{"compound": "double perovskite La2NiRuO6", "system": "(0 1 0) face, film thickness 11.3 Å", "method": "GGA-PBEsol", "remark": "doubtful", "electron work function [eV]": 4.41}
{"compound": "intermetallic YZn3", "space_group": "Pnma", "system": "(1 0 1) face, Zn-terminated, with Y beneath", "method": "r²SCAN", "electron work function [eV]": 3.66}